Calculated properties

DFT (PBEsol) run on Mn3Cu2Cd3 [#71] finished: conventional cell volume (Z = 2) = 245.8 Å³, volume per atom = 15.36 Å³